DFT (r2SCAN) predicts that CdHg$_{4}$MgLi$_{2}$ (space group R-3m) has an imaginary part of the interband dielectric function at 3 eV of 3.4 and an imaginary part of the interband dielectric function at 5 eV of 2.2.

DFT (r2SCAN) gives Al$_{2}$Zn$_{2}$Sc (space group I4/mmm) an imaginary part of the interband dielectric function at 0.5 eV of 29, an imaginary part of the interband dielectric function at 0.75 eV of 26, an imaginary part of the interband dielectric function at 1 eV of 34, an imaginary part of the interband dielectric function at 1.25 eV of 33, an imaginary part of the interband dielectric function at 1.5 eV of 33 and an imaginary part of the interband dielectric function at 2 eV of 26.

DFT (r2SCAN) predicts that Rh$_{5}$MgY$_{2}$Ge$_{2}$ (space group P4/mbm) has an imaginary part of the interband dielectric function at 0.5 eV of 64, an imaginary part of the interband dielectric function at 0.75 eV of 45, an imaginary part of the interband dielectric function at 1 eV of 35, an imaginary part of the interband dielectric function at 1.25 eV of 27, an imaginary part of the interband dielectric function at 1.5 eV of 25 and an imaginary part of the interband dielectric function at 2 eV of 16.

DFT (r2SCAN) gives ZnAg$_{3}$Y$_{2}$ (space group Fmmm) an imaginary part of the interband dielectric function at 3 eV of 6.0 and an imaginary part of the interband dielectric function at 5 eV of 5.2.

DFT (r2SCAN) gives ZrYCa$_{2}$As$_{4}$ (space group P2/m) an imaginary part of the interband dielectric function at 3 eV of 4.6 and an imaginary part of the interband dielectric function at 5 eV of 9.6.

DFT (r2SCAN) predicts that CuMnCr4S8 (space group F-43m) has an imaginary part of the interband dielectric function at 3 eV of 8.9 and an imaginary part of the interband dielectric function at 5 eV of 6.6.

DFT (r2SCAN) gives GaCo$_{2}$Mg (space group P4/mmm) an imaginary part of the interband dielectric function at 0.5 eV of 33, an imaginary part of the interband dielectric function at 0.75 eV of 19, an imaginary part of the interband dielectric function at 1 eV of 22, an imaginary part of the interband dielectric function at 1.25 eV of 23, an imaginary part of the interband dielectric function at 1.5 eV of 26 and an imaginary part of the interband dielectric function at 2 eV of 19.

DFT (r2SCAN) gives Re$_{2}$Sc$_{5}$C$_{7}$ (space group Cmmm) an imaginary part of the interband dielectric function at 0.5 eV of 25, an imaginary part of the interband dielectric function at 0.75 eV of 19, an imaginary part of the interband dielectric function at 1 eV of 17, an imaginary part of the interband dielectric function at 1.25 eV of 16, an imaginary part of the interband dielectric function at 1.5 eV of 15 and an imaginary part of the interband dielectric function at 2 eV of 15.

DFT (r2SCAN) gives AgCu$_{2}$Ba (space group R-3m) an imaginary part of the interband dielectric function at 0.5 eV of 67, an imaginary part of the interband dielectric function at 0.75 eV of 50, an imaginary part of the interband dielectric function at 1 eV of 30, an imaginary part of the interband dielectric function at 1.25 eV of 15, an imaginary part of the interband dielectric function at 1.5 eV of 11 and an imaginary part of the interband dielectric function at 2 eV of 7.8.

DFT (r2SCAN) gives AuCuBa$_{2}$ (space group Pmc2$_{1}$) an imaginary part of the interband dielectric function at 3 eV of 6.3 and an imaginary part of the interband dielectric function at 5 eV of 3.8.

DFT (r2SCAN) gives Sn$_{3}$Ir$_{4}$ScSr$_{2}$ (space group P-4m2) an imaginary part of the interband dielectric function at 3 eV of 14 and an imaginary part of the interband dielectric function at 5 eV of 6.3.

DFT (r2SCAN) predicts that PtSrN (space group P4$_{2}$/mmc) has an imaginary part of the interband dielectric function at 0.5 eV of 26, an imaginary part of the interband dielectric function at 0.75 eV of 21, an imaginary part of the interband dielectric function at 1 eV of 7.5, an imaginary part of the interband dielectric function at 1.25 eV of 3.7, an imaginary part of the interband dielectric function at 1.5 eV of 2.8 and an imaginary part of the interband dielectric function at 2 eV of 2.6.